{"compound": "Fr3Bi", "space_group": "No. 225", "method": "PET-MAD-S 1.6 (machine-learned potential)", "conventional cell volume [Å³]": 939.4, "number of formula units Z": 4}
{"compound": "GeICl", "space_group": "No. 62", "method": "rev-vdW-DF2", "conventional cell volume [Å³]": 361.7, "number of formula units Z": 4}
{"compound": "Ca2Pd3In", "space_group": "R-3m", "method": "DFT-HSE06", "conventional cell volume (hexagonal axes) [Å³]": 370.6, "number of atoms in the cell": 18, "volume per atom [Å³]": 20.59}
{"compound": "AlB2-type vanadium diboride", "method": "DFT-PBEsol", "conventional cell volume [Å³]": 22.98, "number of atoms in the cell": 3, "volume per atom [Å³]": 7.660}
{"compound": "Ti4RuB2", "space_group": "Cmmm", "method": "DFT-r2SCAN", "conventional cell volume [Å³]": 176.4, "number of formula units Z": 2}
{"compound": "HfGaAl", "space_group": "No. 187", "method": "MS1", "conventional cell volume (3 atoms) [Å³]": 51.35, "volume per atom [Å³]": 17.12}
{"compound": "Rb2PtO2", "space_group": "Immm", "method": "DFT-r2SCAN", "conventional cell volume (10 atoms) [Å³]": 181.8}
{"compound": "MnGaGe", "space_group": "No. 129", "method": "DFT-r2SCAN", "conventional cell volume (6 atoms) [Å³]": 97.08}
{"compound": "Li2YAg", "space_group": "F-43m", "method": "DFT-HSE06", "conventional cell volume (Z = 4) [Å³]": 343.8}
{"compound": "LaZn2Ga3", "space_group": "P6/mmm", "method": "OFR2", "conventional cell volume (Z = 1) [Å³]": 110.4}
{"compound": "CsRbCa2Sb2", "space_group": "No. 99", "method": "BLYP", "conventional cell volume [Å³]": 270.8, "number of formula units Z": 1}
{"compound": "Cu5SeS4", "space_group": "C2/m", "method": "r2SCAN+rVV10", "conventional cell volume [Å³]": 2076, "number of formula units Z": 12}
{"compound": "WOs3P6Sb2", "space_group": "No. 8", "method": "DFT-PBEsol", "conventional cell volume (Z = 2) [Å³]": 387.1}
{"compound": "Hf2N2O", "space_group": "No. 12", "method": "DFT-r2SCAN", "conventional cell volume [Å³]": 351.8, "number of atoms in the cell": 30}
{"compound": "InAlBP3", "space_group": "Pmn21", "method": "DFT-HSE06", "conventional cell volume [Å³]": 222.9, "number of formula units Z": 2, "volume per atom [Å³]": 18.58}
{"compound": "YbCu2Si2", "space_group": "No. 139", "method": "MACE-MPA-0 (machine-learned potential)", "conventional cell volume (Z = 2) [Å³]": 161.8}